DFT results

PET-OMAD-S+D3(BJ) (machine-learned potential) run on InHg2RbTe4 [#23] (remark: doubtful: it relaxed to a cell whose proportions differ from the given one's by over 8%) finished: unit cell volume (Z = 2) = 537.5 Å³
HSE06 hybrid DFT run on Ga6N2SbAs3 [P1] finished: unit cell volume (Z = 1) = 230.2 Å³
r2SCAN meta-GGA run on BaMnTaN3 [Pnma] finished: unit cell volume = 355.0 Å³, number of formula units Z = 4, volume per atom = 14.79 Å³
GGA-PBEsol run on GaCuSrN [#129] finished: unit cell volume = 134.5 Å³, number of formula units Z = 2, volume per atom = 16.82 Å³